Computed values

Task: estimate the r2SCAN result for SeSi$_{4}$Zr$_{3}$ (Pmmn).
Answer: total moment μ$_{tot}$ 0.00 μB per formula unit

Q: What does r²SCAN+SOC give for Re$_{3}$Se$_{2}$Te$_{4}$ (P$\bar{6}$m2) (remark: another spin order may be lower)?
A: The total moment μ$_{tot}$ is 2.20 μB per formula unit.

Q: What does r2SCAN give for BaSr4Pd (C2/m)?
A: The total moment μ$_{tot}$ is 0.20 μB per formula unit.

Task: estimate the r²SCANh result for Al$_{4}$BaS$_{7}$ (Pmn2$_{1}$).
Answer: total moment μ$_{tot}$ 0.00 μB per formula unit

Task: estimate the r²SCAN+rVV10 result for Co2Te (Cmcm).
Answer: total moment μ$_{tot}$ 3.12 μB per formula unit

Task: estimate the r2SCAN result for C$_{2}$NiSc (P4/nmm).
Answer: total moment μ$_{tot}$ 0.00 μB per formula unit

Q: What does r2SCAN give for Ba$_{8}$GaSn$_{2}$ (C2/m)?
A: The total moment μ$_{tot}$ is 0.00 μB per formula unit.

Task: estimate the HSE06 result for Zn3Ga4P6 (C222).
Answer: total moment μ$_{tot}$ 0.00 μB per formula unit